Si7Ge9 (P3m1), +2.4% uniaxial strain along [0001], other dimensions held
functional: Tersoff (force field)
lowest zone-centre optic mode frequency (negative when imaginary): 44.40 cm^-1

ThCr2Si2-type LaCo₂P₂ (I4/mmm)
functional: r2SCAN meta-GGA
elastic constant C11: 247 GPa
elastic constant C12: 44.5 GPa
elastic constant C13: 101 GPa
elastic constant C33: 136 GPa
elastic constant C44: 74.9 GPa
elastic constant C66: 75.8 GPa

TiSiO₄ (I4̄m2)
functional: PET-OMAD-S (machine-learned potential)
bulk modulus: 112 GPa

ordered In₀.₈₇₅Al₀.₁₂₅P (F4̄3m), absolute temperature 300 K
functional: r2SCAN+rVV10
cubic anharmonic force as a percentage of the harmonic force at classical thermal displacements: 17
Γ_4ph as a percentage of Γ_total for heat-carrying phonons: 19

CdSnSbP (Cc), electrons
functional: HSE06 with spin–orbit coupling
thermopower S with 1e+18 carriers/cm³ at 600 K: -227 μV/K
thermopower S with 1e+19 carriers/cm³ at 600 K: -89 μV/K

Sm9Ga4 (I4/m)
functional: r2SCAN meta-GGA
Ga-site Vzz: 2.33 ×10²¹ V/m²
ηQ(Ga): 0.11
unsigned quadrupole coupling constant (QCC) of Ga: 9.63 MHz
highest Ga NQR frequency: 4.82 MHz

DyMgIn (P6̄2m), electron carriers
functional: r2SCAN with spin–orbit coupling
remark: The undoped crystal's own electrons and holes change the coefficient by 10 μV/K or more up to 10²¹ per cm³ at 300 K, up to 10²¹ at 600 K and up to 10²¹ at 900 K, and the second set's often at heavier doping and lower temperature too. Those values hang on the overlap, and on giving electrons and holes the same relaxation time. r2SCAN can close a real gap. In the DFT code and without spin-orbit coupling, HSE06 gives these bands no gap
thermopower S with 1e+18 carriers/cm³ at 600 K: -27 μV/K
thermopower S with 1e+19 carriers/cm³ at 600 K: -27 μV/K
thermopower S with 1e+20 carriers/cm³ at 600 K: -28 μV/K
thermopower S with 1e+21 carriers/cm³ at 600 K: -32 μV/K

Ca₂Mg₅Si₈O₂₂F₂ (C2/m)
functional: r2SCAN meta-GGA
root-mean-square displacement of Ca along one axis at 298 K: 0.087 Å
root-mean-square displacement of Mg along one axis at 298 K: 0.072 Å
root-mean-square displacement of Si along one axis at 298 K: 0.063 Å
root-mean-square displacement of O along one axis at 298 K: 0.079 Å
root-mean-square displacement of F along one axis at 298 K: 0.084 Å

NpNi4Pt (F-43m), (110) surface
functional: r2SCAN meta-GGA
specific surface energy: 1.92 J m⁻²

LaCo₄B (P6/mmm)
functional: r2SCAN meta-GGA
shear modulus μ: 61 GPa
Young's modulus of elasticity: 160 GPa

CdGaBO₄ (I4̄)
functional: r2SCAN meta-GGA
band gap Eg neglecting spin-orbit coupling (r2SCAN): 3.13 eV

Sc₄GeO₈ (C2/m)
functional: MACE-MPA-0 (machine-learned potential)
lowest zone-centre optic mode frequency (negative when imaginary): 95.99 cm^-1

glassy Ga₆Ge₃₇Te₅₇
functional: r2SCAN+rVV10
remark: a learned potential made the glass; its conductivities tend to be high
Cahill-Pohl minimum thermal conductivity at 300 K: 0.29 W m⁻¹ K⁻¹
Cahill minimum lattice thermal conductivity κ_min at high temperature: 0.29 W m⁻¹ K⁻¹
longitudinal sound speed cL: 2.50 km s⁻¹
transverse speed of sound: 1.37 km s⁻¹

InSbTe₂ (C2/m)
functional: DFT-LDA
volume per atom: 30.2 Å3/atom

La2Ni6ZnGe (C2/m)
functional: r2SCAN meta-GGA
La 5d PDOS at EF (states/eV/La atom): 0.51
La 4f PDOS at EF (states/eV/La atom): 0.057
Ni 3d PDOS at EF (states/eV/Ni atom): 0.54
Zn 3d PDOS at EF (states/eV/Zn atom): 0.017
Ge 4s PDOS at EF (states/eV/Ge atom): 0.045
Ge 4p PDOS at EF (states/eV/Ge atom): 0.62

Sc₃CuIn₂ (P4/mmm)
functional: r2SCAN meta-GGA
Sc 3d PDOS at EF (states/eV/Sc atom): 0.81
Cu 3d PDOS at EF (states/eV/Cu atom): 0.12
In 5s PDOS at EF (states/eV/In atom): 0.022
In 5p PDOS at EF (states/eV/In atom): 0.20